DFT results

1. K2AmF7 in C2/c: DFT-r2SCAN K 3p electron count per atom (filled states) 6.0, K 3p-band center vs. VBM (occupied states) -9.45 eV, Am 6d electron count per atom (filled states) 1.2, Am 6d-band center vs. VBM (occupied states) -2.98 eV, Am 5f electron count per atom (filled states) 5.4, Am 5f-band center vs. VBM (occupied states) -1.63 eV
2. Ca8PdAu2 in C2/m: DFT-r2SCAN Pd 4d electron count per atom (filled states) 9.7, EF-referenced center of mass of the occupied Pd 4d partial DOS -3.37 eV, Au 5d electron count per atom (filled states) 9.9, EF-referenced center of mass of the occupied Au 5d partial DOS -4.95 eV
3. Ag2Be2F7 in C2/m: DFT-r2SCAN Ag 4d electron count per atom (filled states) 9.6, Ag 4d-band center vs. VBM (occupied states) -1.64 eV, F 2p electron count per atom (filled states) 5.6, F 2p-band center vs. VBM (occupied states) -4.05 eV
4. stringhamite (CaCuSiO4·H2O): r2SCAN+U Cu 3d electron count per atom (filled states) 9.2, Cu 3d-band center vs. VBM (occupied states) -3.36 eV, H 1s electron count per atom (filled states) 0.4, H 1s-band center vs. VBM (occupied states) -7.30 eV, Si 3p electron count per atom (filled states) 0.9, Si 3p-band center vs. VBM (occupied states) -4.10 eV
5. La4GeSeS2 in P2/m: r2SCAN+rVV10 La 5d electron count per atom (filled states) 2.0, La 4f electron count per atom (filled states) 0.2, EF-referenced center of mass of the occupied La 4f partial DOS -2.23 eV, Ge 4s electron count per atom (filled states) 1.3, EF-referenced center of mass of the occupied Ge 4s partial DOS -7.71 eV, Ge 4p electron count per atom (filled states) 3.0
6. MnSb2O6Se in C2/c: r2SCAN+U Mn 3d electron count per atom (filled states) 5.1, Mn 3d-band center vs. VBM (occupied states) -2.88 eV, Sb 5s electron count per atom (filled states) 1.6, Sb 5s-band center vs. VBM (occupied states) -6.72 eV, Sb 5p electron count per atom (filled states) 1.5, Sb 5p-band center vs. VBM (occupied states) -3.99 eV
7. La3Pd8Ag in R3m: DFT-r2SCAN La 5d electron count per atom (filled states) 2.1, EF-referenced center of mass of the occupied La 5d partial DOS -2.85 eV, La 4f electron count per atom (filled states) 0.2, EF-referenced center of mass of the occupied La 4f partial DOS -2.43 eV, Pd 4d electron count per atom (filled states) 9.3, EF-referenced center of mass of the occupied Pd 4d partial DOS -2.93 eV
8. Sr2GaSi in Amm2: DFT-r2SCAN Ga 4s electron count per atom (filled states) 1.4, EF-referenced center of mass of the occupied Ga 4s partial DOS -5.93 eV, Ga 4p electron count per atom (filled states) 2.8, EF-referenced center of mass of the occupied Ga 4p partial DOS -1.66 eV, Si 3p electron count per atom (filled states) 3.6, EF-referenced center of mass of the occupied Si 3p partial DOS -1.73 eV
9. Zr4RhGa in I422: DFT-r2SCAN Zr 4d electron count per atom (filled states) 3.0, EF-referenced center of mass of the occupied Zr 4d partial DOS -1.46 eV, Rh 4d electron count per atom (filled states) 8.3, EF-referenced center of mass of the occupied Rh 4d partial DOS -3.07 eV, Ga 4s electron count per atom (filled states) 1.1, EF-referenced center of mass of the occupied Ga 4s partial DOS -6.87 eV
10. Lu2In in P63/mmc: DFT-r2SCAN In 5p electron count per atom (filled states) 2.5, EF-referenced center of mass of the occupied In 5p partial DOS -2.16 eV
11. SnNS in P21/c: r2SCAN+rVV10 S 3p electron count per atom (filled states) 4.6, S 3p-band center vs. VBM (occupied states) -2.93 eV
12. Bi2S6O21 in P-1: DFT-r2SCAN Bi 6s electron count per atom (filled states) 1.9, Bi 6s-band center vs. VBM (occupied states) -7.88 eV, Bi 6p electron count per atom (filled states) 1.1, Bi 6p-band center vs. VBM (occupied states) -5.91 eV, S 3p electron count per atom (filled states) 1.3, S 3p-band center vs. VBM (occupied states) -6.39 eV
13. LiPTeO5 in P-1: DFT-r2SCAN O 2p electron count per atom (filled states) 5.0, O 2p-band center vs. VBM (occupied states) -3.15 eV
14. Tl2CeSb2S6 in C2/m: r2SCAN+rVV10 Sb 5s electron count per atom (filled states) 1.9, Sb 5s-band center vs. VBM (occupied states) -7.76 eV, Sb 5p electron count per atom (filled states) 2.2, S 3p electron count per atom (filled states) 4.6, S 3p-band center vs. VBM (occupied states) -2.43 eV
15. ScRh3As2 in C2/m: DFT-r2SCAN Sc 3d electron count per atom (filled states) 1.8, EF-referenced center of mass of the occupied Sc 3d partial DOS -2.42 eV, Rh 4d electron count per atom (filled states) 8.2, EF-referenced center of mass of the occupied Rh 4d partial DOS -2.94 eV, As 4s electron count per atom (filled states) 1.5, EF-referenced center of mass of the occupied As 4s partial DOS -12.53 eV
16. Y3Ni4Zn7 in C2/m: DFT-r2SCAN Y 4d electron count per atom (filled states) 2.6, EF-referenced center of mass of the occupied Y 4d partial DOS -2.40 eV, Ni 3d electron count per atom (filled states) 9.0, EF-referenced center of mass of the occupied Ni 3d partial DOS -1.73 eV, Zn 3d electron count per atom (filled states) 9.9, EF-referenced center of mass of the occupied Zn 3d partial DOS -7.38 eV